First-principles data

- Mn2PtO6 (Pbcn), double counting: following, bands: pbesol, kelvin: 600, wavelength: 633: PBEsol+DMFT at 600 K with no U on the anions energy gap of the paramagnetic state in the DFT+DMFT calculation of optical properties 1.0 eV, 633 nm optical reflectivity within DMFT 35 %, DMFT absorption coefficient at 633 nm 22.2 per μm, photon energy at α = 5 × 10⁴ cm⁻¹ for an insulator in DMFT 1.3 eV, fraction of incident solar energy absorbed by the 200 nm insulating layer in DMFT 75 %